Computed values

Sc2CuAl in P4/mmm
functional: AM05
unit cell volume: 71.41 Å³
number of formula units Z: 1

KLiBaZnF6 in F-43m
functional: r²SCAN
unit cell volume (Z = 4): 520.8 Å³

V3Al in Cmcm
functional: SOGGA
unit cell volume (16 atoms): 214.5 Å³

W2IrPt in I4/mmm
functional: r²SCAN
unit cell volume (Z = 2): 120.4 Å³

Ba2InAl3 in Cm
functional: GGA-PBEsol
unit cell volume: 327.7 Å³
number of formula units Z: 2
volume per atom: 27.31 Å³

KSnO3 in P4mm
functional: r2SCAN-L
unit cell volume (5 atoms): 82.91 Å³

RbIrS2 in R3m
functional: HSE
unit-cell volume (hexagonal axes): 253.0 Å³
number of formula units Z: 3

Ba2PdGa in R3m
functional: r2SCAN+rVV10
volume of the conventional unit cell (hexagonal axes): 456.3 Å³
number of atoms in the cell: 12